First-principles data

* Cs₂CaI₂Cl₂ (I4/mmm): WC volume of the unit cell (Z = 2) 622.7 Å³